Computed values

| formula | functional | remark | result |
|---|---|---|---|
| Li$_{2}$S(110)/ThO$_{2}$(110), lattice match 3 | r2SCAN+rVV10 | - | work of separation 1.41 J m⁻²; shortest nearest-neighbour distance across the interface 1.95 Å; interface dipole (ID) 2.18 eV |
| Fm-3m LaMg3(100) on P4/nmm SrHCl(001) | r2SCAN+rVV10 | this method failed a lab check: work of separation | work of separation 0.358 J m⁻² |
| Li(100)/A15 W(100) | r2SCAN+rVV10 | - | work of separation 2.57 J m⁻²; shortest nearest-neighbour distance across the interface 2.61 Å; interfacial contact potential -2.14 eV |
| I4/mmm Pt2Si(112) on P4/nmm CaHBr(001) | r2SCAN+rVV10 | this method failed a lab check: work of separation | work of separation 0.31 J m⁻² |
| P-421m BaS3(101) on R-3m KTbS2(0001) | r2SCAN+rVV10 | - | work of separation 0.59 J m⁻²; shortest nearest-neighbour distance across the interface 3.01 Å; interface dipole (ID) 3.02 eV |
| Si$_{2}$CN$_{4}$(100)/PbSe(110) | r2SCAN+rVV10 | - | work of separation 0.585 J m⁻²; shortest nearest-neighbour distance across the interface 2.29 Å; interface dipole (ID) 1.14 eV |
| Al(100)/CdCN$_{2}$(01-12) | r2SCAN+rVV10 | this method failed a lab check: work of separation | work of separation 0.843 J m⁻² |
| CdP$_{2}$(100)/InGaN$_{2}$(010) [wurtzite (10-10)] | r2SCAN+rVV10 | - | work of separation 1.58 J m⁻²; shortest nearest-neighbour distance across the interface 2.20 Å; interface dipole (ID) -0.34 eV |
| Si$_{2}$CN$_{4}$(100)/FeP$_{2}$(010) | r2SCAN+rVV10 | - | work of separation 1.25 J m⁻²; shortest nearest-neighbour distance across the interface 1.64 Å; interface dipole (ID) 0.69 eV |
| TiN(001)/ZrO$_{2}$(110) (polar orthorhombic hafnia structure) interface | r2SCAN+rVV10 | this method failed a lab check: a work of adhesion's change between two substrates | work of separation 1.49 J m⁻²; adhesion energy W$_{ad}$ (capped at twice the metal's surface energy) 1.49 J m⁻²; wetting angle 99.5 degrees |
| Ag(100)/tetragonal YSi$_{2}$(001) | r2SCAN+rVV10 | - | work of separation 2.35 J m⁻²; shortest nearest-neighbour distance across the interface 2.55 Å; interfacial contact potential -0.106 eV |
| Ni$_{2}$Si(100)/Ni$_{2}$Ge(100) | r2SCAN+rVV10 | - | work of separation 4.03 J m⁻²; shortest nearest-neighbour distance across the interface 2.28 Å; interfacial contact potential -0.0813 eV |
| HfS$_{2}$(0001)/BeO(11-20) | r2SCAN+rVV10 | - | work of separation 0.31 J m⁻²; shortest nearest-neighbour distance across the interface 2.91 Å; interface dipole (ID) -0.18 eV |
| Pm-3m CoGa(110) on Fm-3m K2O(110), fit 3 | r2SCAN+rVV10 | this method failed a lab check: work of separation | work of separation 1.02 J m⁻² |
| Fm-3m VN(100) on P63/mmc YSF(10-10) | r2SCAN+rVV10 | this method failed a lab check: work of separation | work of separation 0.688 J m⁻² |
| Na(110)/Ti$_{5}$Si$_{3}$(10-10) | r2SCAN+rVV10 | - | work of separation 1.17 J m⁻²; shortest nearest-neighbour distance across the interface 2.95 Å; interfacial contact potential -1.75 eV |
| Pnnm CaBr2(010) on Pm-3m RbCaF3(100) | r2SCAN+rVV10 | - | work of separation 0.45 J m⁻²; shortest nearest-neighbour distance across the interface 2.39 Å; interface dipole (ID) 4.15 eV |
| Ni$_{2}$Si(101)/Sb(0001) | r2SCAN+rVV10 | - | work of separation 1.53 J m⁻²; shortest nearest-neighbour distance across the interface 2.45 Å; interfacial contact potential 0.73 eV |
| Im-3m W(110) on Fm-3m ZrN(100), fit 2 | r2SCAN+rVV10 | - | work of separation 3.20 J m⁻²; shortest nearest-neighbour distance across the interface 2.31 Å; interfacial contact potential 2.79 eV |
| TaSe$_{3}$(10-1)/cubic TaN(100) | r2SCAN+rVV10 | - | work of separation 0.910 J m⁻²; shortest nearest-neighbour distance across the interface 2.54 Å; interfacial contact potential 2.08 eV |
| V(110)/Ti-terminated Ti$_{2}$GaC(0001) (211 MAX type) interface | r2SCAN+rVV10 | - | work of separation 4.79 J m⁻²; adhesion energy W$_{ad}$ (capped at twice the metal's surface energy) 4.79 J m⁻²; wetting angle 50 degrees; interfacial distance 2.39 Å |
| hexagonal Co(0001)/Mg$_{4}$Nb$_{2}$O$_{9}$(0001) | r2SCAN+rVV10 | this method failed a lab check: work of separation | work of separation 0.846 J m⁻² |
| Ca$_{3}$Ti$_{2}$O$_{7}$(100)/As$_{2}$Te$_{3}$(001) | r2SCAN+rVV10 | - | work of separation 0.517 J m⁻²; shortest nearest-neighbour distance across the interface 1.79 Å; interface dipole (ID) -1.87 eV |
| Ni$_{3}$S$_{2}$(01-12)/Ga$_{2}$AsP(100) [zincblende (110)] | r2SCAN+rVV10 | this method failed a lab check: work of separation | work of separation 2.04 J m⁻² |
| Ba$_{2}$ZnBi$_{2}$(010)/BaTiF$_{6}$(10-10) | r2SCAN+rVV10 | - | work of separation 0.41 J m⁻²; shortest nearest-neighbour distance across the interface 2.59 Å; interface dipole (ID) -1.39 eV |
| Ni$_{3}$B(011)/cubic ZnS(110) | r2SCAN+rVV10 | this method failed a lab check: work of separation | work of separation 1.98 J m⁻² |
| P3121 AlAsO4(01-12) on P2/c InNbO4(010) | r2SCAN+rVV10 | - | work of separation 1.32 J m⁻²; shortest nearest-neighbour distance across the interface 1.89 Å |
| hexagonal MoS$_{2}$(0001)/WSe$_{2}$(0001) | r2SCAN+rVV10 | - | work of separation 0.386 J m⁻²; shortest nearest-neighbour distance across the interface 3.59 Å; interface dipole (ID) 0.220 eV |
| CuGaSe$_{2}$(110)/BeTe(110) | r2SCAN+rVV10 | - | work of separation 1.16 J m⁻²; shortest nearest-neighbour distance across the interface 2.21 Å; interface dipole (ID) 0.0608 eV |
| NaF(100)/Te$_{2}$SO$_{7}$(010) | r2SCAN+rVV10 | - | work of separation 0.121 J m⁻²; shortest nearest-neighbour distance across the interface 2.38 Å; interface dipole (ID) -0.0825 eV |
| Fm-3m Ir(100) on Pnma NiGe(011) | r2SCAN+rVV10 | - | work of separation 3.79 J m⁻²; shortest nearest-neighbour distance across the interface 2.34 Å; interfacial contact potential 0.931 eV |
| WC(10-10)/BaGeF$_{6}$(11-20) | r2SCAN+rVV10 | this method failed a lab check: work of separation | work of separation 0.342 J m⁻² |